{"formula": "C15 HfV2", "sg": "Fd-3m", "xc": "DFT-PBEsol", "unit cell volume [Å³]": 376.1, "number of formula units Z": 8}
{"formula": "V₃S₄", "sg": "C2/m, monoclinic", "xc": "DFT (r2SCAN)", "unit cell volume [Å³]": 232.5, "number of atoms in the cell": 14, "volume per atom [Å³]": 16.61}
{"formula": "Sb₂Se₃", "sg": "Fdd2, orthorhombic", "xc": "DFT-PBEsol", "unit cell volume [Å³]": 1115, "number of atoms in the cell": 40}
{"formula": "KTlHg₂Sb₂", "sg": "P-3m1, trigonal", "xc": "hybrid DFT (HSE06)", "unit cell volume (Z = 1) [Å³]": 201.2}
{"formula": "Tl₆Ti₅Nb₇O₃₀", "sg": "Cm, monoclinic", "xc": "DFT (r2SCAN)", "unit cell volume (Z = 2) [Å³]": 1427}
{"formula": "FeCo₃Ni", "sg": "P2₁/m, monoclinic", "xc": "DFT (r2SCAN)", "unit cell volume [Å³]": 109.5, "number of atoms in the cell": 10}
{"formula": "CuFeF₅", "sg": "C2/m, monoclinic", "xc": "r2SCAN+U", "unit cell volume [Å³]": 359.8, "number of formula units Z": 4}
{"formula": "HgCu8", "sg": "I4/mmm", "xc": "GFN1-xTB (tight binding)", "unit cell volume (18 atoms) [Å³]": 267.8}
{"formula": "TlCoCl₃", "sg": "P6₃/mmc, hexagonal", "xc": "hybrid DFT (HSE06)", "unit cell volume [Å³]": 258.2, "number of atoms in the cell": 10}
{"formula": "Si2CSn", "sg": "Fmm2", "xc": "DFT-PBEsol", "unit cell volume (Z = 4) [Å³]": 296.4}
{"formula": "W₂Al", "sg": "P6₃/mmc, hexagonal", "xc": "TPSS", "unit cell volume (Z = 2) [Å³]": 92.55}
{"formula": "IrCu₁₁", "sg": "P-62m, hexagonal", "xc": "DFT-PBEsol", "unit cell volume [Å³]": 140.1, "number of formula units Z": 1}
{"formula": "Ba₅H₂O₂I₄", "sg": "Ama2, orthorhombic", "xc": "r2SCAN+rVV10", "unit cell volume (Z = 4) [Å³]": 1615, "volume per atom [Å³]": 31.06}
{"formula": "CoInCl₆", "sg": "C2, monoclinic", "xc": "r2SCAN+U+rVV10", "unit cell volume [Å³]": 372.0, "number of formula units Z": 2}
{"formula": "EuMnCoAs2", "sg": "I-4m2", "xc": "DFT-PBEsol", "unit cell volume [Å³]": 162.6, "number of atoms in the cell": 10, "volume per atom [Å³]": 16.26}
{"formula": "Ti2NbCN2", "sg": "Immm", "xc": "DFT-PBEsol", "unit cell volume (Z = 2) [Å³]": 118.9}
{"formula": "Nb2WTe6", "sg": "C2/m", "xc": "r2SCAN+rVV10", "unit cell volume [Å³]": 483.5, "number of formula units Z": 2}
{"formula": "ZrSnGeSi₃N₈", "sg": "R3m, rhombohedral", "xc": "DFT-PBEsol", "unit cell volume (hexagonal axes, Z = 3) [Å³]": 431.5}
{"formula": "BaSnBiTaO6", "sg": "Cm", "xc": "SevenNet-0 (machine-learned potential)", "unit cell volume (Z = 2) [Å³]": 329.4}
{"formula": "AlBN₂", "sg": "P-4m2, tetragonal", "xc": "PBEsol+D3", "unit cell volume (Z = 1) [Å³]": 32.22}
{"formula": "TiNi2Ge", "sg": "P63/mmc", "xc": "DFT-PBEsol", "unit cell volume (8 atoms) [Å³]": 102.1}
{"formula": "CuNO3", "sg": "R-3c", "xc": "hybrid DFT (HSE06)", "unit cell volume (hexagonal axes, 30 atoms) [Å³]": 324.0}
{"formula": "Na2AgRhCl6", "sg": "R3", "xc": "DFT-PBEsol", "unit cell volume (hexagonal axes) [Å³]": 736.9, "number of formula units Z": 3, "volume per atom [Å³]": 24.56}
{"formula": "YAgSe2", "sg": "P3m1", "xc": "DFT (r2SCAN)", "unit cell volume [Å³]": 105.6, "number of atoms in the cell": 4}
{"formula": "MgAu", "sg": "P4/nmm, tetragonal", "xc": "DFT (LDA)", "unit cell volume [Å³]": 69.93, "number of atoms in the cell": 4, "volume per atom [Å³]": 17.48}
{"formula": "CoTiO₃", "sg": "Pnma, orthorhombic", "xc": "PET-OMat-S (machine-learned potential)", "unit cell volume [Å³]": 203.4, "number of atoms in the cell": 20}
{"formula": "PSCl", "sg": "P3m1", "xc": "PET-MAD-S 1.6+D3(BJ) (machine-learned potential)", "unit cell volume (Z = 1) [Å³]": 61.30}
{"formula": "inverse spinel CoFe₂O₄", "sg": "Imma, orthorhombic", "xc": "r2SCAN0", "unit cell volume (28 atoms) [Å³]": 290.6}
{"formula": "Sc7Hf16TiN16", "sg": "Fmmm", "xc": "DFT (r2SCAN)", "unit cell volume (Z = 4) [Å³]": 2227, "volume per atom [Å³]": 13.92}
{"formula": "GeSnSi4N8", "sg": "Pm", "xc": "PET-OMat-S (machine-learned potential)", "unit cell volume [Å³]": 166.1, "number of atoms in the cell": 14, "volume per atom [Å³]": 11.87}
{"formula": "Fe₁₃Sn₂Ge", "sg": "P4/mmm, tetragonal", "xc": "DFT (r2SCAN)", "unit cell volume (Z = 1) [Å³]": 206.0}
{"formula": "Sc₂AsSe", "sg": "R-3m, rhombohedral", "xc": "DFT (r2SCAN)", "unit cell volume (hexagonal axes, Z = 3) [Å³]": 246.1, "volume per atom [Å³]": 20.51}